{"compound": "diamond-cubic Ge", "space_group": "Fd3̄m", "system": "aluminum on a lattice site paired with an oxygen interstitial defect (Al_Ge–Oᵢ)", "method": "r²SCAN", "Eb ((Al_Ge-Oᵢ) (q = -1) from Al_Ge (q = -1) + Oᵢ (q = 0), isolated defects minus complex) [eV]": 0.76}
{"compound": "FeAu₂ScO₆", "space_group": "C2/c", "method": "r2SCAN+U", "E_hull [meV atom⁻¹]": 133, "mass density [g cm⁻³]": 8.00, "ΔHf (incl. SOC) [eV per atom]": -1.425}
{"compound": "Sr₃P₄", "space_group": "Fdd2", "system": "selenium replacing phosphorus (Se_P), site 16b at 0.09 0.17 0.99", "method": "r2SCAN+rVV10 with HSE06 band edges", "ZPL (e⁻ capture at q = +1) [eV]": 0.91, "reorganization energy for electron capture by the q = +1 defect [eV]": 0.62, "mean energy of the phonons coupled to electron capture by a center of charge +1 [meV]": 21, "Huang–Rhys factor S (lower bound, electron capture, q = +1)": 30.3, "classical barrier for electron capture by multiphonon emission at a center of charge +1 [eV]": 0.03}
{"compound": "AuGaSiO₅", "space_group": "C2/m", "method": "r²SCAN", "mass density [g cm⁻³]": 6.07, "formation energy with respect to competing phases [meV atom⁻¹]": 80, "cohesive energy [eV per atom]": 4.89}
{"compound": "RbPt2S3", "space_group": "R-3m", "system": "interstitial H", "method": "r2SCAN with HSE06 band edges", "(0/+) charge transition level above the VBM [eV]": 1.13, "(0/+) charge transition level below the CBM [eV]": 1.04, "(-/0) charge transition level above the VBM [eV]": 1.69, "(-/0) charge transition level below the CBM [eV]": 0.48}
{"compound": "zinc-blende CdTe", "space_group": "F4̄3m", "system": "chlorine replacing tellurium (Cl_Te), in the growth that favours it most", "method": "r2SCAN+rVV10 with HSE06 band edges", "remark": "further charges may be stable", "formation energy in the +1 charge state with the Fermi level at the valence band maximum [eV]": -0.27, "formation energy in the 0 charge state with the Fermi level at the valence band maximum [eV]": 1.29}
{"compound": "HfO₂", "system": "vacancy-assisted diffusion of substitutional strontium on hafnium sites, polar orthorhombic, -6 charge state", "method": "r²SCAN", "remark": "this method missed its lab check", "Em along [0 0 1] [eV]": 2.81}
{"compound": "ε-Ti2N", "space_group": "P42/mnm", "system": "-2% biaxial strain in the (110) plane", "method": "r²SCAN", "near-Fermi-level density of states (DOS, window half-width ≈ 0.2 eV) [states/eV per atom]": 0.441, "energy difference ΔE with respect to the unstrained lattice [meV atom⁻¹]": 16.34, "average in-plane normal stress (+ tensile, − compressive) [GPa]": -11.01}